Calculated properties

When tetragonal Pb2Cr3As2O2 (space group I-4m2, #119) (-3% biaxial (001) strain at constant perpendicular cell length) is calculated with PBEsol+DMFT, the maximum PM-phase persistent d-shell moment is 3.617 Bohr magnetons and the largest unscreened (instantaneous) d-shell local moment is 3.730 Bohr magnetons.
We ran PBEsol+DMFT on tetragonal MgMnCu4Zn2 (space group P4/mmm, #123) and found that its maximum PM-phase persistent d-shell moment is 3.312 Bohr magnetons and its largest unscreened (instantaneous) d-shell local moment is 3.470 Bohr magnetons.
We ran PBEsol+DMFT on a tetragonal Pt3PdNi4(110) slab (space group P4mm, #99) (3.8 Å slab) and found that its maximum PM-phase persistent d-shell moment is 0.771 Bohr magnetons and its largest unscreened (instantaneous) d-shell local moment is 1.079 Bohr magnetons.
When monoclinic VZnCd2Ga3 (space group C2/m, #12) is calculated with PBEsol+DMFT, the maximum PM-phase persistent d-shell moment is 0.344 Bohr magnetons, the largest unscreened (instantaneous) d-shell local moment is 2.047 Bohr magnetons and the m*/m_band is 1.220.
When Ru2BC3 (space group Fmm2) is calculated with PBEsol+DMFT, the maximum PM-phase persistent d-shell moment is 0.210 Bohr magnetons, the largest unscreened (instantaneous) d-shell local moment is 1.569 Bohr magnetons and the m*/m_band is 1.264.
We ran PBEsol+DMFT on Pt on the Ti site in α-TiAu (1/16 substitution) and found that its maximum PM-phase persistent d-shell moment is 0.179 Bohr magnetons and its largest unscreened (instantaneous) d-shell local moment is 1.668 Bohr magnetons.
When Ba2SrMnS5O (space group I4mm) is calculated with PBEsol+DMFT, the maximum PM-phase persistent d-shell moment is 2.890 Bohr magnetons and the largest unscreened (instantaneous) d-shell local moment is 3.170 Bohr magnetons.
We ran PBEsol+DMFT on rhombohedral Pt3Pd4 (space group R3, #146) and found that its maximum PM-phase persistent d-shell moment is 0.090 Bohr magnetons, its largest unscreened (instantaneous) d-shell local moment is 0.766 Bohr magnetons and its m*/m_band is 1.080.
When MgRh2In (space group Fm-3m) is calculated with PBEsol+DMFT, the maximum PM-phase persistent d-shell moment is 0.051 Bohr magnetons, the largest unscreened (instantaneous) d-shell local moment is 1.087 Bohr magnetons and the m*/m_band is 1.138.
We ran PBEsol+DMFT on a (10-11) thin film of IrRh2In4 (~8 Å thick, indexed on the ordered crystal's axes, outermost In replaced by Al) and found that its maximum PM-phase persistent d-shell moment is 0.101 Bohr magnetons, its largest unscreened (instantaneous) d-shell local moment is 1.127 Bohr magnetons and its m*/m_band is 1.084.
We ran PBEsol+DMFT on monoclinic Fe10CoPd (space group C2/m, #12) (-1% uniaxial strain parallel to [010]) and found that its maximum PM-phase persistent d-shell moment is 2.338 Bohr magnetons and its largest unscreened (instantaneous) d-shell local moment is 2.639 Bohr magnetons.
We ran PBEsol+DMFT on a rhombohedral MgFe6Ge4(10-11) slab (space group R-3m, #166) (12.6 Å slab) and found that its maximum PM-phase persistent d-shell moment is 1.755 Bohr magnetons and its largest unscreened (instantaneous) d-shell local moment is 2.277 Bohr magnetons.